DFT results

Sr3Ag4Zn4 in Immm by DFT-r2SCAN => Sr 4d contribution to N(EF) in states per eV per Sr atom 0.68, Ag 4d contribution to N(EF) in states per eV per Ag atom 0.034, Zn 3d contribution to N(EF) in states per eV per Zn atom 0.005
Ti5NiSb2 in I4/mcm by DFT-r2SCAN => unsigned quadrupole coupling constant (QCC) of Sb 166 MHz, maximum antimony nuclear quadrupole resonance (NQR) frequency 45.3 MHz
ScTiRh2 in P4/mmm by DFT-r2SCAN => abs. cross section per particle volume (small sphere in water, 400–700 nm) 14 μm²/μm³, abs. cross section per particle volume (small sphere in water, 700–1350 nm) 6.8 μm²/μm³
SrRh2Ga2 in Fddd, hole transport by HSE06 with spin–orbit coupling => max. power factor/τ (Seebeck magnitude ≥ 100 μV/K, T = 300 K) 43 ×10¹⁰ W/(m K² s)
Cs3RhO4 in I4/mmm by vdW-DF2 => magnetic moment 0.25 μB/atom
Ba5SrO6 in C2/m by DFT-r2SCAN => lattice vibrational free energy at 50 K 31 meV/atom, lattice vibrational free energy at 100 K 26 meV/atom, lattice vibrational free energy at 200 K 6 meV/atom, lattice vibrational free energy at 298 K -25 meV/atom, lattice vibrational free energy at 600 K -164 meV/atom, lattice vibrational free energy at 1000 K -406 meV/atom
InGaAsP in P-4m2, -1.5% uniaxial strain along [001] by HISS => lowest Γ-point phonon frequency excluding acoustic modes (imaginary reported as negative) 58.84 cm^-1
Cu2SiO3 in P2_12_12_1 by DFT-r2SCAN => volume per atom 15.3 Å^3/atom
PbCd2ZnSe4 in Cm, +1.6% biaxial strain in the (010) plane, other dimensions held by DFT-r2SCAN => energy relative to the unstrained structure 4.049 meV/atom, mean in-plane stress σ∥ (positive = tensile) 1.504 GPa
TlSe-type InGaSe2, +0.8% uniaxial strain along [110] by PET-OMAD-S (machine-learned potential) => volume per atom 24.7 Å^3/atom
Dy3NiAlS7 in P63 by DFT-r2SCAN => B/G 1.78, speed of sound (longitudinal) 4.72 km/s, transverse sound velocity 2.67 km/s, average acoustic velocity 2.97 km/s, T_Debye 325 K, minimum lattice thermal conductivity 0.76 W/mK
MnIn2F6 in P-1, at 300 K by r2SCAN+U => force from third-order IFCs as % of that from second-order IFCs at classical thermal displacements 22, percent 4-phonon contribution to τ⁻¹ of heat-carrying phonons 12, percentage contribution of tunneling to thermal conductivity 25